KHoS2(10-14) [R-3m] deposited on SnS(100) [Pnma]
functional: r2SCAN+rVV10
work of separation: 0.48 J/m²
shortest distance across: 2.83 Å
interface dipole: -0.66 eV